Computed values

1. monoclinic Sc2HfSe4 (C2/m, monoclinic): r²SCAN DOS at EF 0.20 per eV per atom